Computed values

Ba2NiIr3Sn4 (P-4m2) by r2SCAN -> energy width ΔE of the hyperbolic window 0.00 eV, mean interband ε″ (800–2500 nm) 35
V12AlSb3 (Pmmm) by r2SCAN -> electron occupation of the 5p subshell per antimony atom 3.7, EF-referenced center of mass of the occupied Sb 5p partial DOS -4.39 eV